Simulation summary

crystal & space group & method & result \\
\hline
ruthenium metal & Fmm2, orthorhombic & r²SCAN & nearest neighbours (Ru–Ru) 2.59 Å \\
HoAgS$_{2}$ & P4$_{1}$2$_{1}$2, tetragonal & r²SCAN & nearest neighbours (Ag–S) 2.50 Å; nearest neighbours (Ho–S) 2.71 Å \\
Na$_{2}$CoAgH$_{6}$ & P$\bar{3}$m1, trigonal & r²SCAN & nearest neighbours (Co–H) 1.54 Å; nearest neighbours (Ag–H) 2.11 Å; nearest neighbours (Na–H) 2.36 Å \\
Ti$_{6}$AlC$_{4}$ & Cmcm, orthorhombic & r²SCAN & nearest neighbours (Ti–C) 2.05 Å; nearest neighbours (Ti–Al) 2.63 Å \\
ScGaTeO$_{6}$ & P$\bar{3}$1c, trigonal & r²SCAN & nearest neighbours (Te–O) 1.92 Å; nearest neighbours (Ga–O) 1.98 Å; nearest neighbours (Sc–O) 2.15 Å \\
TiTa4 & R-3m & r²SCAN & nearest neighbours (Ta–Ta) 2.82 Å; nearest neighbours (Ti–Ta) 2.85 Å \\
LaMg$_{15}$ & P$\bar{6}$m2, hexagonal & r²SCAN & nearest neighbours (Mg–Mg) 3.11 Å; nearest neighbours (La–Mg) 3.28 Å \\
Cs$_{2}$SrCuBr$_{6}$ & P4/mmm, tetragonal & r2SCAN+rVV10 & nearest neighbours (Cu–Br) 2.35 Å; nearest neighbours (Sr–Br) 2.86 Å; nearest neighbours (Cs–Br) 3.76 Å \\
AgSeO4 & P-1 & r²SCAN & nearest neighbours (Se–O) 1.65 Å; nearest neighbours (Ag–O) 2.12 Å \\
MgRhIn3 & Cmcm & r²SCAN & nearest neighbours (Rh–In) 2.74 Å; nearest neighbours (Mg–Rh) 2.82 Å \\
Y$_{12}$Ni$_{6}$Sn & Im$\bar{3}$, cubic & r²SCAN & nearest neighbours (Ni–Ni) 2.34 Å; nearest neighbours (Y–Ni) 2.66 Å; nearest neighbours (Y–Sn) 3.49 Å \\
SrEuAu$_{2}$Sb$_{2}$ & P$\bar{3}$m1, trigonal & r2SCAN+rVV10 & nearest neighbours (Au–Sb) 2.71 Å; nearest neighbours (Eu–Au) 3.37 Å; nearest neighbours (Sr–Sb) 3.46 Å \\
La$_{4}$NiAg & P2$_{1}$/m, monoclinic & r²SCAN & nearest neighbours (La–Ni) 2.83 Å; nearest neighbours (La–Ag) 3.09 Å \\
Y$_{2}$CoSn$_{2}$ & C2/m, monoclinic & r²SCAN & nearest neighbours (Co–Sn) 2.57 Å; nearest neighbours (Y–Co) 3.05 Å \\
Ni$_{5}$Cu$_{2}$Ga$_{2}$ & C2/m, monoclinic & r²SCAN & nearest neighbours (Ni–Ga) 2.41 Å; nearest neighbours (Ni–Cu) 2.45 Å; nearest neighbours (Ni–Ni) 2.49 Å \\
VZn$_{6}$ & Fm$\bar{3}$m, cubic & r²SCAN & nearest neighbours (V–Zn) 2.68 Å; nearest neighbours (Zn–Zn) 2.68 Å \\